DFT-r2SCAN gives SnScO<sub>2</sub>F [P4mm] a first-neighbor distance r(Sc–F) of 1.96 Å, a first-neighbor distance r(Sc–O) of 2.07 Å and a first-neighbor distance r(Sn–O) of 2.30 Å.